First-principles data

1. Ru4CaB4 (P42/n, no. 86), gap: HSE06: PBEsol, with independent particles absorber thickness for OD = 3 at λ = 193 nm 54 nm, refractive index n of the film at 193 nm 1.65, k (film, λ = 193 nm) 1.99